With r2SCAN meta-GGA, we obtain for hexagonal monosodium phosphoramidate (space group P63, hexagonal) an average Bader volume of Na of 8.2 Å^3, an average Bader volume of P of 3.2 Å^3, an average Bader volume of O of 17.8 Å^3, an average Bader volume of N of 14.3 Å^3 and an average Bader volume of H of 2.2 Å^3. Calculations on trigonal CsAgPbF6 (space group P312, trigonal) with r2SCAN meta-GGA yield an average Bader volume of Cs of 38.3 Å^3, an average Bader volume of Ag of 21.6 Å^3, an average Bader volume of Pb of 13.2 Å^3 and an average Bader volume of F of 17.5 Å^3.